We ran PBEsol+DMFT on the La-Co-Ir compound LaCoIr in Imma and found that its electronic heat capacity coefficient γ is 8.646 mJ/(mol K²).

When Mg2AsN3 in Cmc2_1 is calculated with DFT (PBEsol), the lowest optical phonon at the zone centre (negative if imaginary) is 180.2 cm⁻¹, the mean electronic relative permittivity is 4.794, the mean linear thermal expansion coefficient at 300 K is 4.655 10⁻⁶/K, the mean Grüneisen parameter at 300 K is 0.785, the heat capacity at constant pressure at 300 K is 105.06 J/(mol K) and the entropy at 298.15 K is 87.72 J/(mol K).

When amorphous As41Ge28Te24Se7 is calculated with r²SCAN+rVV10 (remark: a learned potential made the glass), the vibrational entropy at 300 K is 4.93 k_B per atom and the zero-point energy is 25.7 meV/atom.

We ran DFT (r2SCAN) on the Y-Ga compound YGa3 in R-3m and found that its energy above hull is 18 meV/atom, its cohesive energy is 3.73 eV/atom, its states at Fermi level is 0.30 per eV per atom, its unenhanced Sommerfeld coefficient is 2.80 mJ/(mol K²) and its density is 6.47 g/cm³.